Simulation summary

[r²SCAN] Mo4N2H (P-3m1): volume = 10.5 Å³/atom